r2SCAN+rVV10 gives tetragonal Tb2O2Te(103) covered by trigonal Ag2F(10-10) (remark: this method failed a lab check: work of separation) a work of separation of 1.47 J/m².